{"compound": "Rh2VGe", "space_group": "Fm-3m", "method": "DFT-r2SCAN", "net moment per formula unit [μB]": 2.99}
{"compound": "Ba4LaSbSe4", "space_group": "I4/m", "method": "r2SCANh", "net moment per formula unit [μB]": 0.00}
{"compound": "MoAgSi2", "space_group": "C2/m", "method": "DFT-r2SCAN", "net magnetic moment [μB per formula unit]": 0.00}
{"compound": "Sr5Ti4CrO15", "space_group": "Cmmm", "method": "DFT-r2SCAN", "remark": "another spin order may be lower", "net moment m per formula unit [μ_B]": 2.0}
{"compound": "CuAs2O4", "space_group": "P42/mbc", "method": "DFT-r2SCAN", "total magnetic moment per formula unit [μB]": 1.00}
{"compound": "Sc2SnSe", "space_group": "R-3m", "method": "DFT-r2SCAN", "total magnetic moment [μB/formula unit]": 0.00}
{"compound": "osmium digermanide", "space_group": "C2/m", "method": "DFT-r2SCAN", "magnetic moment per formula unit [μB]": 0.00}
{"compound": "Co6BSn2", "space_group": "P-62m", "method": "DFT-PBEsol", "remark": "another spin order may be lower", "magnetic moment [μB per formula unit]": 5.89}
{"compound": "NiV2N2", "space_group": "I4/mmm", "method": "DFT-r2SCAN", "net magnetic moment [μB/formula unit]": 0.00}
{"compound": "Sc4Ir11B5", "space_group": "P4/m", "method": "DFT-PBE", "net moment per formula unit [μB]": 0.00}
{"compound": "BeIrSbTe2", "space_group": "Pca21", "method": "r2SCAN+rVV10", "net moment per formula unit [μB]": 0.00}
{"compound": "CuMn2SbSe4", "space_group": "Cm", "method": "mBJ", "total spin moment [μB/formula unit]": 0.00}
{"compound": "Ba2RuTaO6", "space_group": "Fm-3m", "method": "DFT-PBEsol", "magnetic moment [μB/formula unit]": 0.99}
{"compound": "CrNi2Pd", "space_group": "P4/mmm", "method": "r2SCAN+rVV10", "M_tot [μB per formula unit]": 2.26}
{"compound": "Sc2Pt2Al", "space_group": "Immm", "method": "DFT-r2SCAN", "net moment [μB/formula unit]": 0.00}
{"compound": "Ti2Nb2S7", "space_group": "P3m1", "method": "DFT-r2SCAN", "remark": "the magnetic order is undecided", "net moment m per formula unit [μ_B]": 3.29}
{"compound": "VNi3B5", "space_group": "Cmcm", "method": "DFT-r2SCAN", "total spin moment [μB/formula unit]": 0.00}
{"compound": "HoAlO3", "space_group": "Pnma", "method": "r2SCANh", "remark": "4f moments left out", "net magnetic moment [μB/formula unit]": 0.00}
{"compound": "Sc3Ir4Zn", "space_group": "P4/mmm", "method": "DFT (LDA)", "net magnetic moment [μB per formula unit]": 0.00}
{"compound": "Li4Rh3CoO8", "space_group": "P-1", "method": "DFT-r2SCAN", "remark": "another spin order may be lower", "total spin moment [μB per formula unit]": 4.0}
{"compound": "CaZrCoSi", "space_group": "P4/nmm", "method": "DFT-r2SCAN", "remark": "the magnetic order is undecided", "net moment per formula unit [μB]": 1.25}
{"compound": "potassium chromite", "space_group": "C2/m", "method": "RPBE", "total spin moment [μB/formula unit]": 0.00}
{"compound": "Ni4CuInGe", "space_group": "P4/mmm", "method": "DFT-r2SCAN", "total spin moment per formula unit [μB]": 0.00}
{"compound": "Ca2Si3", "space_group": "Cmcm", "method": "DFT-r2SCAN", "net magnetic moment [μB/formula unit]": 0.00}